Simulation summary

- orthorhombic Ba<sub>2</sub>PtAu<sub>3</sub> in No. 25: r²SCAN worst-axis ρ<sub>0λ</sub> 52.4 ×10⁻¹⁶ Ω m²
- trigonal RuIrPd in No. 156: r²SCAN worst-axis ρ<sub>0λ</sub> 12.5 ×10⁻¹⁶ Ω m²
- orthorhombic Y<sub>4</sub>PtSn<sub>8</sub> in No. 25: r²SCAN worst-axis ρ<sub>0λ</sub> 56.8 ×10⁻¹⁶ Ω m²
- tetragonal Y<sub>2</sub>Ni<sub>3</sub>RhSi<sub>4</sub> in No. 115: r²SCAN worst-axis ρ<sub>0λ</sub> 19.9 ×10⁻¹⁶ Ω m²
- tetragonal La<sub>2</sub>Ni<sub>4</sub>AgSi<sub>3</sub> in No. 115: r²SCAN worst-axis ρ<sub>0λ</sub> 25.6 ×10⁻¹⁶ Ω m²
- tetragonal Ca<sub>4</sub>Hg<sub>3</sub>Sb in No. 139: r²SCAN worst-axis ρ<sub>0λ</sub> 30.9 ×10⁻¹⁶ Ω m²
- monoclinic Y<sub>4</sub>SiTeSe<sub>2</sub> in No. 10: r2SCAN+rVV10 worst-axis ρ<sub>0λ</sub> 33.5 ×10⁻¹⁶ Ω m²
- Ca5Al2Sn5 in C2/m: r²SCAN worst-axis ρ<sub>0λ</sub> 114 ×10⁻¹⁶ Ω m²
- tetragonal La<sub>2</sub>Rh<sub>4</sub>ZnP<sub>3</sub> in No. 115: r²SCAN worst-axis ρ<sub>0λ</sub> 55.0 ×10⁻¹⁶ Ω m²
- tetragonal CrMn<sub>2</sub>Rh in No. 123: r²SCAN worst-axis ρ<sub>0λ</sub> 25.3 ×10⁻¹⁶ Ω m², degree of spin polarization of the current 25 %
- orthorhombic SrAuAl<sub>4</sub> in No. 63: r²SCAN worst-axis ρ<sub>0λ</sub> 32.6 ×10⁻¹⁶ Ω m²
- trigonal NiCuSn<sub>2</sub> in No. 164: r²SCAN worst-axis ρ<sub>0λ</sub> 12.3 ×10⁻¹⁶ Ω m²
- tetragonal Fe<sub>2</sub>Rh<sub>9</sub>Pd in No. 123: r²SCAN worst-axis ρ<sub>0λ</sub> 13.9 ×10⁻¹⁶ Ω m²
- tetragonal LaNiRhSnAs in No. 129: r²SCAN worst-axis ρ<sub>0λ</sub> 25.8 ×10⁻¹⁶ Ω m²
- monoclinic Sc<sub>4</sub>AsPS<sub>2</sub> in No. 10: r²SCAN worst-axis ρ<sub>0λ</sub> 15.3 ×10⁻¹⁶ Ω m²
- monoclinic Ba<sub>8</sub>Au<sub>2</sub>S in No. 12: r²SCAN worst-axis ρ<sub>0λ</sub> 97.9 ×10⁻¹⁶ Ω m², degree of spin polarization of the current -38 %